Calculated properties

Calculations on F6SnTl2 (P-3m1) with r2SCAN yield a vibrational entropy S_vib at T = 50 K of 75.6 J/(mol K), a vibrational entropy S_vib at T = 100 K of 152.1 J/(mol K), a vibrational entropy S_vib at T = 200 K of 261.0 J/(mol K), a vibrational entropy S_vib at T = 298 K of 336.6 J/(mol K), a vibrational entropy S_vib at T = 600 K of 483.3 J/(mol K) and a vibrational entropy S_vib at T = 1000 K of 594.9 J/(mol K). Calculations on MgZrAs (P4/nmm) with r2SCAN yield a distance to the convex hull of 120 meV per atom, an atomisation energy per atom of 4.19 eV per atom, a DOS at the Fermi level of 0.47 per eV per atom, a bare electronic specific heat coefficient γ of 3.30 mJ/(mol K²) and a density ρ of 5.44 g cm⁻³. With r2SCAN+rVV10, we obtain for Cu2GeNiTe4 (I-42m) a distance to the convex hull of 75 meV per atom, an atomisation energy per atom of 3.49 eV per atom, a DOS at the Fermi level of 0.57 per eV per atom, a bare electronic specific heat coefficient γ of 10.64 mJ/(mol K²), a density ρ of 6.29 g cm⁻³ and a formation energy with SOC of -0.082 eV per atom. Calculations on ordered YMg0.5Zn1.5Pt2 (P-4m2) with r2SCAN yield a distance to the convex hull of 73 meV per atom, an atomisation energy per atom of 4.58 eV per atom, a DOS at the Fermi level of 0.43 per eV per atom, a bare electronic specific heat coefficient γ of 5.10 mJ/(mol K²), a density ρ of 10.67 g cm⁻³ and a formation energy with SOC of -0.852 eV per atom. With r2SCAN+rVV10, we obtain for Rb3AgSe4 (Immm) a distance to the convex hull of 87 meV per atom, an atomisation energy per atom of 2.88 eV per atom, a DOS at the Fermi level of 0.39 per eV per atom, a bare electronic specific heat coefficient γ of 7.36 mJ/(mol K²) and a density ρ of 4.18 g cm⁻³. With r2SCAN, we obtain for AgCr4MgSe8 (F-43m) a distance to the convex hull of 7 meV per atom, an atomisation energy per atom of 3.60 eV per atom, a DOS at the Fermi level of 0.40 per eV per atom, a bare electronic specific heat coefficient γ of 13.3 mJ/(mol K²) and a density ρ of 5.27 g cm⁻³. With r2SCAN, we obtain for IrLaPtSn2 (P4/nmm) a distance to the convex hull of 23 meV per atom, an atomisation energy per atom of 5.47 eV per atom, a DOS at the Fermi level of 0.56 per eV per atom, a bare electronic specific heat coefficient γ of 6.60 mJ/(mol K²), a density ρ of 11.3 g cm⁻³ and a formation energy with SOC of -0.797 eV per atom. Calculations on Sm2Zn17 (P6_3/mmc) with r2SCAN yield a distance to the convex hull of 0.0 meV per atom, a DOS at the Fermi level of 0.23 per eV per atom, a bare electronic specific heat coefficient γ of 10.3 mJ/(mol K²) and a density ρ of 7.88 g cm⁻³. Calculations on B2IrTi2 (P4/mbm) with r2SCAN yield a distance to the convex hull of 28 meV per atom, an atomisation energy per atom of 6.80 eV per atom, a DOS at the Fermi level of 0.42 per eV per atom, a bare electronic specific heat coefficient γ of 5.00 mJ/(mol K²), a density ρ of 9.29 g cm⁻³ and a formation energy with SOC of -1.025 eV per atom. Calculations on O4Sn3 (P4_2/mbc) with r2SCAN yield a heat capacity at constant volume (50 K) of 33.6 J/(mol K), a heat capacity at constant volume (100 K) of 70.7 J/(mol K), a heat capacity at constant volume (200 K) of 118.3 J/(mol K), a heat capacity at constant volume (298 K) of 142.1 J/(mol K), a heat capacity at constant volume (600 K) of 165.2 J/(mol K) and a heat capacity at constant volume (1000 K) of 170.8 J/(mol K). With r2SCAN, we obtain for Al2Au4Ca3 (C2/m) a distance to the convex hull of 6 meV per atom, an atomisation energy per atom of 3.78 eV per atom, a DOS at the Fermi level of 0.50 per eV per atom, a bare electronic specific heat coefficient γ of 10.62 mJ/(mol K²), a density ρ of 8.02 g cm⁻³ and a formation energy with SOC of -0.790 eV per atom. With r2SCAN+U, quasi-harmonic to first order, at constant pressure, with the electrons' part, if any, we obtain for ordered Sr0.25Ca0.75Mn2O4 (Pm) a heat capacity at constant pressure at 300 K (r2SCAN+U) of 139.3 J/(mol K). With PBEsol+DMFT, we obtain for Al3Ir3Ni2Ti2 (P4mm) an electronic specific-heat coefficient γ of 19.73 mJ/(mol K²). With r2SCAN, we obtain for Y2FeSi2 (C2/m) a distance to the convex hull of 23 meV per atom, an atomisation energy per atom of 5.15 eV per atom, a DOS at the Fermi level of 0.41 per eV per atom, a bare electronic specific heat coefficient γ of 4.90 mJ/(mol K²) and a density ρ of 4.95 g cm⁻³. With PBEsol+DMFT, we obtain for GaNiTi2 (P4/mmm) (on the lattice of Sc2NiGa) an electronic specific-heat coefficient γ of 25.676 mJ/(mol K²). Calculations on a-Sn26.5In5.7Zn3.2O64.7 with r2SCAN+rVV10 (remark: a learned potential made the glass) yield a S_vib at T = 300 K of 2.43 k_B per atom and a zero-point energy of 67.0 meV per atom. Calculations on Hf6VZn5 (Cmmm) with PBEsol+DMFT yield an electronic specific-heat coefficient γ of 34.72 mJ/(mol K²). With PBEsol+DMFT, we obtain for HfNbS4 (P2/m) an electronic specific-heat coefficient γ of 6.756 mJ/(mol K²). With r2SCAN, we obtain for Ag3AlBa3 (C2/m) a distance to the convex hull of 39 meV per atom, an atomisation energy per atom of 2.86 eV per atom, a DOS at the Fermi level of 0.66 per eV per atom, a bare electronic specific heat coefficient γ of 10.85 mJ/(mol K²) and a density ρ of 5.42 g cm⁻³. In experiments on BaO (Fm-3m), the density is 5.992 g/cm³ (rock salt, 298 K, X-ray density), the bulk modulus is 66.2 GPa (6-coordinated) and the heat capacity is 47 J/(mol K) (298 K). Calculations on rock-salt BaO with r2SCAN yield a mean atomic volume V_at (T = 300 K) of 21.62 A^3/atom, a density at 300 K of 5.89 g cm⁻³, a static bulk modulus of 76 GPa, a bulk modulus K at T = 0 K of 74 GPa, a bulk modulus K at T = 300 K of 72 GPa and a heat capacity C_p at 300 K of 48.2 J/(mol K). With r2SCAN, we obtain for Sr2Pd6AsTe (Pmmn) a distance to the convex hull of 82 meV per atom, an atomisation energy per atom of 4.05 eV per atom, a DOS at the Fermi level of 0.34 per eV per atom, a bare electronic specific heat coefficient γ of 8.1 mJ/(mol K²), a density ρ of 7.84 g cm⁻³ and a formation energy with SOC of -0.705 eV per atom. With PBEsol+DMFT at 600 K with a fixed double counting, we obtain for CrFe5N2Ti6 (R-3m) (double counting: fixed, bands: pbesol, kelvin: 600) a magnetic-ion contribution to the states at the poorer edge of the DMFT gap (0 if there is no gap or a wide band sets it) of 0.00 % and an electronic heat capacity coefficient by DMFT of 102 mJ/(mol K²). With r2SCAN, we obtain for MoCo3Ni4 (I4/mmm) a distance to the convex hull of 90 meV per atom, an atomisation energy per atom of 4.75 eV per atom, a DOS at the Fermi level of 0.74 per eV per atom, a bare electronic specific heat coefficient γ of 13.84 mJ/(mol K²) and a density ρ of 9.43 g cm⁻³. Calculations on MoRh2B4 (Immm) with r2SCAN yield a distance to the convex hull of 64 meV per atom, an atomisation energy per atom of 6.27 eV per atom, a DOS at the Fermi level of 0.25 per eV per atom, a bare electronic specific heat coefficient γ of 4.13 mJ/(mol K²) and a density ρ of 8.83 g cm⁻³.